DFT results

K₄CuP₂ in R3̄m | PBEsol | unit-cell volume (hexagonal axes) 680.6 Å³ | number of formula units Z 3